DFT results

compound, symmetry, system, method, remark, result
LiSr2Fe2N3, "C2/c, no. 15", -, r²SCAN, -, G 44 GPa; Young's modulus E 111 GPa
SnSi3O8, "C2, no. 5", "+4.5% (001) biaxial strain, out-of-plane dimension fixed", GGA-PBEsol, -, effective mass of electrons 0.83 m0
CsErSnI6, "P312, no. 149", -, r2SCAN+rVV10 shifted to the HSE06 gap, 4f levels left out, "E_onset (direct absorption, α = 1/μm) 3.51 eV; calculated excess of the optical onset over the energy gap 0.00 eV; E_onset (direct absorption, α = 10/μm) 3.60 eV; direct contribution to the absorption coefficient at 589 nm 0.00 per μm; limiting efficiency of a 0.5-micrometre-thick solar cell based on the direct absorption spectrum 1.2 %"
YInTe3, "Ama2, no. 40", -, r2SCAN+rVV10 shifted to the HSE06 gap, -, "static refractive index n(0) 2.79; high-frequency dielectric constant ε∞ 7.81; refractive index at 589 nm 3.42; long-wavelength birefringence 0.206; birefringence (λ = 589 nm) 0.742; E_onset (direct absorption, α = 1/μm) 1.89 eV"